At the r2SCAN level, Cu<sub>2</sub>ZnSiSe<sub>2</sub>S<sub>2</sub> (C2) shows an EFG V<sub>zz</sub> (S) of 9.90 ×10²¹ V/m², a (V<sub>xx</sub> − V<sub>yy</sub>)/V<sub>zz</sub> at the S site of 0.55, a size of the S NMR quadrupolar coupling C<sub>Q</sub> of 16.6 MHz and a highest ν<sub>NQR</sub>(S) of 8.71 MHz.
At the r²SCAN+rVV10 level, Cs2AgAlAs2 (Ibam) shows an EFG V<sub>zz</sub> (Cs) of 1.42 ×10²¹ V/m², a (V<sub>xx</sub> − V<sub>yy</sub>)/V<sub>zz</sub> at the Cs site of 0.42, a size of the Cs NMR quadrupolar coupling C<sub>Q</sub> of 0.118 MHz, a highest ν<sub>NQR</sub>(Cs) of 0.025 MHz, an EFG V<sub>zz</sub> (Ag) of 5.42 ×10²¹ V/m² and a (V<sub>xx</sub> − V<sub>yy</sub>)/V<sub>zz</sub> at the Ag site of 0.13.
At the r2SCAN level, LaMgAg4 (F-43m) shows an EFG V<sub>zz</sub> (La) of 0.00 ×10²¹ V/m², an EFG V<sub>zz</sub> (Mg) of 0.00 ×10²¹ V/m², an EFG V<sub>zz</sub> (Ag) of -7.28 ×10²¹ V/m² and a (V<sub>xx</sub> − V<sub>yy</sub>)/V<sub>zz</sub> at the Ag site of 0.00.
At the r²SCAN+rVV10 level, CsHgSbCl<sub>6</sub> (P312) shows an EFG V<sub>zz</sub> (Cs) of -4.19 ×10²¹ V/m², a (V<sub>xx</sub> − V<sub>yy</sub>)/V<sub>zz</sub> at the Cs site of 0.00, a size of the Cs NMR quadrupolar coupling C<sub>Q</sub> of 0.348 MHz, a highest ν<sub>NQR</sub>(Cs) of 0.075 MHz, an EFG V<sub>zz</sub> (Sb) of -0.099 ×10²¹ V/m² and a (V<sub>xx</sub> − V<sub>yy</sub>)/V<sub>zz</sub> at the Sb site of 0.00.
According to r²SCAN+rVV10, K<sub>3</sub>TaBr<sub>8</sub> (P6<sub>3</sub>mc) has an EFG V<sub>zz</sub> (K) of -2.03 ×10²¹ V/m², a (V<sub>xx</sub> − V<sub>yy</sub>)/V<sub>zz</sub> at the K site of 0.09, a size of the K NMR quadrupolar coupling C<sub>Q</sub> of 2.96 MHz, a highest ν<sub>NQR</sub>(K) of 1.48 MHz, an EFG V<sub>zz</sub> (Ta) of -0.82 ×10²¹ V/m² and a (V<sub>xx</sub> − V<sub>yy</sub>)/V<sub>zz</sub> at the Ta site of 0.00.
According to r2SCAN, RbK2PaF8 (I-4m2) has an EFG V<sub>zz</sub> (F) of 5.05 ×10²¹ V/m² and a (V<sub>xx</sub> − V<sub>yy</sub>)/V<sub>zz</sub> at the F site of 0.09.
According to r2SCAN, LaY<sub>5</sub>S<sub>6</sub> (C2/m) has an EFG V<sub>zz</sub> (La) of -0.79 ×10²¹ V/m², a (V<sub>xx</sub> − V<sub>yy</sub>)/V<sub>zz</sub> at the La site of 0.13, a size of the La NMR quadrupolar coupling C<sub>Q</sub> of 3.91 MHz and a highest ν<sub>NQR</sub>(La) of 0.837 MHz.
According to r2SCAN, Zr<sub>6</sub>FePd<sub>2</sub> (P-62m) has an EFG V<sub>zz</sub> (Fe) of 4.76 ×10²¹ V/m², a (V<sub>xx</sub> − V<sub>yy</sub>)/V<sub>zz</sub> at the Fe site of 0.00, an EFG V<sub>zz</sub> (Pd) of 6.81 ×10²¹ V/m², a (V<sub>xx</sub> − V<sub>yy</sub>)/V<sub>zz</sub> at the Pd site of 0.00, a size of the Pd NMR quadrupolar coupling C<sub>Q</sub> of 109 MHz and a highest ν<sub>NQR</sub>(Pd) of 32.6 MHz.